First-principles data

r2SCAN run on PdZn/GaN(10-10) finished: interfacial energy σ = 1.84 J/m^2
r2SCAN run on Rh2Sb/Si(111) finished: interfacial energy σ = -0.79 J/m^2
r2SCAN run on Er3Si5/4H-SiC(000-1) finished: interfacial energy σ = 1.20 J/m^2
r2SCAN run on Sc3CoC4/GaN(0001) finished: interfacial energy σ = -0.41 J/m^2